DFT results

Q: What does r2SCAN + SOC give for trigonal SrZn2As2 (space group P-3m1) (remark: The undoped crystal's own electrons and holes change the coefficient by 10 μV/K or more up to 10¹⁹ per cm³ at 900 K, and the second set's often at heavier doping and lower temperature too. Those values hang on the gap, and on giving electrons and holes the same relaxation time. r2SCAN usually makes a gap too narrow. HSE06 gives these bands a gap of 1.05 eV)?
A: The undoped electrical conductivity over relaxation time at room temperature is 8.9e-06 ×10¹⁸ per Ω m s, the undoped electrical conductivity over relaxation time at 600 K is 0.012 ×10¹⁸ per Ω m s and the undoped electrical conductivity over relaxation time at 900 K is 0.16 ×10¹⁸ per Ω m s.

Task: estimate the r2SCAN + SOC result for tetragonal BiOSe (space group I4/mmm) (remark: The undoped crystal's own electrons and holes change the coefficient by 10 μV/K or more up to 10¹⁹ per cm³ at 600 K and up to 10²⁰ at 900 K, and the second set's often at heavier doping and lower temperature too. Those values, of which some even have their sign reversed, hang on the gap, and on giving electrons and holes the same relaxation time. r2SCAN usually makes a gap too narrow. HSE06 gives these bands a gap of 0.86 eV).
Answer: undoped electrical conductivity over relaxation time along the a axis at room temperature 0.00057 ×10¹⁸ per Ω m s, undoped electrical conductivity over relaxation time along the a axis at 600 K 0.22 ×10¹⁸ per Ω m s, undoped electrical conductivity over relaxation time along the a axis at 900 K 2.0 ×10¹⁸ per Ω m s, intrinsic electrical conductivity in the c direction divided by the relaxation time at room temperature 0.00012 ×10¹⁸ per Ω m s, intrinsic electrical conductivity in the c direction divided by the relaxation time at 600 K 0.058 ×10¹⁸ per Ω m s and intrinsic electrical conductivity in the c direction divided by the relaxation time at 900 K 0.58 ×10¹⁸ per Ω m s